With r2SCAN, we obtain for tetragonal Cl2Cs2F4Pt (No. 139) (under uniaxial strain of -2% in the [001] direction) an avg. transverse strain ε_T of 0.275 %.